Q: What does r2SCAN+rVV10 give for ZnCoB4C16N16 in P-3m1 (remark: the magnetic order is undecided)?
A: The total magnetic moment per formula unit is 3.00 Bohr magnetons.

Q: What does PBEsol+SOC give for MnRuAs4 in P2/m (remark: other calculations of this phase find no net moment)?
A: The total magnetic moment per formula unit is 1.00 Bohr magnetons.

Task: estimate the optB86b-vdW result for PdBrCl in P-1.
Answer: total magnetic moment per formula unit 0.00 Bohr magnetons

Task: estimate the r2SCAN result for C14H3F4 in P-6.
Answer: total magnetic moment per formula unit 0.00 Bohr magnetons

Q: What does r2SCAN+rVV10 give for Te6O11Cl2 in Cmcm?
A: The total magnetic moment per formula unit is 0.00 Bohr magnetons.

Task: estimate the PBEsol result for NbCo4Ag5 in P4/mmm (remark: another spin order may be lower).
Answer: total magnetic moment per formula unit 6.92 Bohr magnetons

Task: estimate the PBEsol result for RuCo in C2/m (remark: another spin order may be lower).
Answer: total magnetic moment per formula unit 0.96 Bohr magnetons

Q: What does PBE+U give for Ca2TiCrO6 in I4/mmm?
A: The total magnetic moment per formula unit is 0.00 Bohr magnetons.

Task: estimate the r2SCAN result for Sr2CuTaO6 in I4/m.
Answer: total magnetic moment per formula unit 0.00 Bohr magnetons

Task: estimate the r2SCAN result for Ba5SrO2(CO4)2 in C2.
Answer: total magnetic moment per formula unit 0.00 Bohr magnetons

Task: estimate the AM05 result for Co2NiPtCu6 in Pm (remark: another spin order may be lower).
Answer: total magnetic moment per formula unit 3.19 Bohr magnetons

Task: estimate the PBE+D3 result for ilmenite iron(II) titanate.
Answer: total magnetic moment per formula unit 4.0 Bohr magnetons